Simulation summary

Q: What does PBEsol give for hexagonal TaB2 (-3% biaxial strain parallel to (11-20), zero out-of-plane strain)?
A: The lowest optical phonon at the zone centre (negative if imaginary) is 436.2 cm⁻¹, the electron-phonon coupling constant λ is 0.703 and the electrons' mean free path at 300 K is 9.136 nm.

Q: What does LDA give for orthorhombic HfOsP (Pnma)?
A: The volume is 15 Å³ per atom.

Task: estimate the PBEsol result for cubic Li8SeS3 (Pm-3m).
Answer: mean electron mass 0.39 electron masses

Task: estimate the r2SCAN result for trigonal Li2IrGa3 (P-3m1).
Answer: density 8.33 g/cm³, energy above competing phases 72 meV/atom, cohesive energy 3.54 eV/atom and states at Fermi level 0.34 per eV per atom

Q: What does PBE0 give for rhombohedral K2LiInF6 (R3)?
A: The net moment is 0.0 μB per atom.

Q: What does GFN1-xTB (tight binding) give for hexagonal close-packed Ti (under an applied pressure of 6 GPa)?
A: The lowest optical phonon at the zone centre (negative if imaginary) is 155.7 cm⁻¹.

Task: estimate the HSE06 result for KHCO3 (P1).
Answer: computed least direct gap 7.02 eV

Task: estimate the PBEsol, from the elastic constants result for LaHgGa (P63/mmc).
Answer: longitudinal sound speed of a polycrystal 3.51 km/s, shear sound speed of a polycrystal 1.97 km/s and Debye temperature from the elastic constants 222 K